DFT results

Calculations on ZrPd7Sb2 (I4/mmm) with r2SCAN yield a magnitude of the Sb quadrupole coupling constant of 69.8 MHz and a Sb NQR frequency ν_NQR (highest line) of 20.9 MHz.

Calculations on Mg5AuIn intermetallic (P4/mmm) with r2SCAN yield an imaginary part of the interband dielectric function at 0.5 eV of 47, an imaginary part of the interband dielectric function at 0.75 eV of 47, an imaginary part of the interband dielectric function at 1 eV of 25, an imaginary part of the interband dielectric function at 1.25 eV of 30, an imaginary part of the interband dielectric function at 1.5 eV of 33 and an imaginary part of the interband dielectric function at 2 eV of 25.

Calculations on the P 2p3/2 core level of SrZr4P6O24 (R-3) with HSE06 yield a BE relative to the VBM of 129.90 eV.

With r²SCAN+rVV10, we obtain for scandium bismuth telluride (Sc3Bi2Te) (C2/m) a mean Bader effective charge QB of Sc of 1.55 e, a mean Bader effective charge QB of Bi of -1.60 e and a mean Bader effective charge QB of Te of -1.43 e.